{"formula": "MoO2F2", "sg": "Cmcm, No. 63", "xc": "r2SCAN+rVV10", "DOS effective mass m*_DOS (holes) [m₀]": 5.3, "valence band effective density of states N_v at 300 K [cm^-3]": 3e+20, "energy spacing of the two uppermost valence bands [eV]": 0.00}
{"formula": "H5As3O10", "sg": "P-1, No. 2", "xc": "r2SCAN+rVV10", "DOS effective mass m*_DOS (holes) [m₀]": 11, "valence band effective density of states N_v at 300 K [cm^-3]": 9.6e+20, "energy spacing of the two uppermost valence bands [eV]": 0.03}